First-principles data

hexagonal SrAgBi [#194] by r2SCAN+rVV10 => magnetization M 0.00 Bohr magnetons per atom
Mn4OF6 [P42/nmc] by r2SCAN+U => magnetization M 0.00 Bohr magnetons per atom
orthorhombic BaAu2SnSe4 [#23] by r2SCAN+rVV10 => magnetization M 0.00 Bohr magnetons per atom
monoclinic NiZrS2 [#10] by r²SCAN => magnetization M 0.00 Bohr magnetons per atom